Calculations on monoclinic Y2GeO5(20-1) on hexagonal MoTe2(0001), lattice match 2 with r2SCAN+rVV10 yield a work of separation of 0.386 J/m2, a shortest distance across the interface of 2.82 Å and an interface dipole barrier of 0.0300 eV.
Calculations on Cu(111) on a Mo2C(110) substrate with r2SCAN+rVV10 yield a work of separation of 3.31 J/m2, a Wad (capped at 2γ_metal) of 3.31 J/m2, a wetting angle of 38 ° and an equilibrium interface separation deq of 1.76 Å. In the lab, Cu on Mo2C shows a work of adhesion of 2.5 J/m² (1373 K, liquid metal, nonreactive, contact angle).
With r2SCAN+rVV10, we obtain for cubic ZnRh2O4(110) on orthorhombic LaInO3(001) a work of separation of 2.77 J/m2, a shortest distance across the interface of 1.94 Å and an interface dipole barrier of 1.49 eV.
With r2SCAN+rVV10, we obtain for F-43m AlP(110) on F-43m ZnSe(110) a work of separation of 1.67 J/m2, a shortest distance across the interface of 2.33 Å and an interface dipole barrier of 0.0976 eV.
With r2SCAN+rVV10, we obtain for Sn(100) on a diamond-structured C(110) substrate (remark: this method failed its lab check) a work of separation of 2.11 J/m2, a Wad (capped at 2γ_metal) of 1.19 J/m2 and a wetting angle of 0 °. When Sn on C (graphite) is measured, the work of adhesion is 0.07 J/m² (1373 K, liquid metal, wetting angle).
Calculations on tetragonal CuInSe2(110) on cubic GaAs(110) with r2SCAN+rVV10 yield a work of separation of 1.35 J/m2, a shortest distance across the interface of 2.33 Å and an interface dipole barrier of 0.0986 eV.
Calculations on Im-3m Ta(110) on P42/mnm MgF2(110) with r2SCAN+rVV10 (remark: this method failed a lab check: work of separation) yield a work of separation of 0.823 J/m2.
With r2SCAN+rVV10, we obtain for hexagonal NbSi2(0001) on tetragonal Zr2Si(101) a work of separation of 3.60 J/m2, a shortest distance across the interface of 2.48 Å and a ΔΦ (NbSi2 relative to Zr2Si) of 0.802 eV.
Calculations on P42/mnm IrO2(101) on P63/mmc Tm(10-10), fit 3 with r2SCAN+rVV10 yield a work of separation of 6.06 J/m2, a shortest distance across the interface of 2.07 Å and a ΔΦ (IrO2 relative to Tm) of 1.81 eV.
With r2SCAN+rVV10, we obtain for cubic Ir(100) on cubic HfIr3(100), lattice match 2 a work of separation of 7.34 J/m2, a shortest distance across the interface of 2.78 Å and a ΔΦ (Ir relative to HfIr3) of 0.807 eV.
With r2SCAN+rVV10, we obtain for orthorhombic Zn2SnO4(001) [spinel (100)] on hexagonal InN(11-20) a work of separation of 1.84 J/m2, a shortest distance across the interface of 1.93 Å and an interface dipole barrier of 0.475 eV.
Calculations on rhombohedral As(0001) on tetragonal IrO2(110) with r2SCAN+rVV10 yield a work of separation of 1.18 J/m2, a shortest distance across the interface of 1.80 Å and a ΔΦ (As relative to IrO2) of -1.77 eV.
With r2SCAN+rVV10, we obtain for rhombohedral RbHoO2(10-14) on SiC(110) (F-43m) a work of separation of 1.33 J/m2, a shortest distance across the interface of 1.63 Å and an interface dipole barrier of -3.35 eV.
Calculations on P4mm PbTiO3(100) on F-43m ScPtSb(100) with r2SCAN+rVV10 yield a work of separation of 1.42 J/m2, a shortest distance across the interface of 2.04 Å and an interface dipole barrier of -0.67 eV.
Calculations on orthorhombic PdSe2(001) on cubic BN(100) with r2SCAN+rVV10 yield a work of separation of 0.492 J/m2, a shortest distance across the interface of 2.17 Å and an interface dipole barrier of -0.564 eV.
Calculations on orthorhombic CrB(021) on cubic Cu(111), lattice match 4 with r2SCAN+rVV10 yield a work of separation of 4.01 J/m2, a shortest distance across the interface of 1.95 Å and a ΔΦ (CrB relative to Cu) of 0.516 eV.
Calculations on tetragonal NbP(001) on cubic Fe(110) with r2SCAN+rVV10 yield a work of separation of 4.38 J/m2.
Calculations on V(110) on a β-gallia-structured Al2O3(100) substrate with r2SCAN+rVV10 (remark: this method failed a lab check: a work of adhesion's change between two substrates) yield a work of separation of 1.05 J/m2, a Wad (capped at 2γ_metal) of 1.05 J/m2 and a wetting angle of 130 °.
With r2SCAN+rVV10, we obtain for hexagonal NbN(10-10) on cubic Na2Te(111), lattice match 2 (remark: this method failed a lab check: work of separation) a work of separation of 0.402 J/m2.
With r2SCAN+rVV10, we obtain for hexagonal ZrB2(10-11) on tetragonal AlInP2(112) [zincblende (110)] (remark: this method failed a lab check: work of separation) a work of separation of 1.95 J/m2.
Calculations on cubic PbF2(110) on orthorhombic PbZrO3(100) with r2SCAN+rVV10 yield a work of separation of 0.81 J/m2, a shortest distance across the interface of 2.14 Å and an interface dipole barrier of -0.08 eV.
With r2SCAN+rVV10, we obtain for Rh(111) on a SrO(001) substrate (remark: this method failed a lab check: a work of adhesion's change between two substrates) a work of separation of 1.07 J/m2, a Wad (capped at 2γ_metal) of 1.07 J/m2 and a wetting angle of 127 °.
With r2SCAN+rVV10, we obtain for cubic Cu(110) on hexagonal TiB2(10-11) a work of separation of 3.32 J/m2, a shortest distance across the interface of 2.03 Å and a ΔΦ (Cu relative to TiB2) of -0.148 eV.
Calculations on tetragonal Sr2Nb5O9(001) on orthorhombic TiGe2(111) with r2SCAN+rVV10 yield a work of separation of 1.22 J/m2, a shortest distance across the interface of 2.74 Å and a ΔΦ (Sr2Nb5O9 relative to TiGe2) of -2.37 eV.
With r2SCAN+rVV10, we obtain for cubic HgF2(110) on tetragonal CuGaS2(101) a work of separation of 1.17 J/m2 and a shortest distance across the interface of 1.82 Å.
Calculations on cubic KMgF3(100) on tetragonal BaHfN2(001) with r2SCAN+rVV10 yield a work of separation of 2.13 J/m2, a shortest distance across the interface of 2.11 Å and an interface dipole barrier of 1.38 eV.
Calculations on Pmc21 ScAlN2(010) [wurtzite (10-10)] on I4/mmm BaO2(001) with r2SCAN+rVV10 yield a work of separation of 1.29 J/m2, a shortest distance across the interface of 1.51 Å and an interface dipole barrier of 0.18 eV.
With r2SCAN+rVV10, we obtain for P42/mnm GeO2(100) on P63/mmc SrCuAs(0001), fit 3 a work of separation of 1.55 J/m2, a shortest distance across the interface of 2.46 Å and an interface dipole barrier of 3.67 eV.
With r2SCAN+rVV10, we obtain for tetragonal HgCdTe2(100) [zincblende (110)] on monoclinic SrNb2O6(010) a work of separation of 0.39 J/m2, a shortest distance across the interface of 2.35 Å and an interface dipole barrier of 0.49 eV.
Calculations on tetragonal Mo5Si3(101) on hexagonal Nb3Se4(10-10) with r2SCAN+rVV10 yield a work of separation of 2.23 J/m2, a shortest distance across the interface of 2.46 Å and a ΔΦ (Mo5Si3 relative to Nb3Se4) of 0.61 eV.
With r2SCAN+rVV10, we obtain for monoclinic NbSe3(001) on cubic SiGe(110) (remark: this method failed a lab check: work of separation) a work of separation of 1.21 J/m2.
With r2SCAN+rVV10, we obtain for orthorhombic CuTe(001) on monoclinic Te2O5(10-1), lattice match 2 (remark: this method failed a lab check: work of separation) a work of separation of 0.248 J/m2.